* NiTeO₄ (#109): r2SCAN+U cell volume V 262.6 Å³, number of formula units Z 4
* Ga₃PAs₂ (#156): DFT (PBE) unit cell volume (6 atoms) 136.4 Å³
* ScNi₂Ga₂ (#139): DFT (PBEsol) volume of the conventional unit cell (Z = 2) 146.4 Å³, volume per atom 14.64 Å³
* Ti₆PtAs₂ (#189): DFT (r2SCAN) unit cell volume (9 atoms) 146.5 Å³, volume per atom 16.28 Å³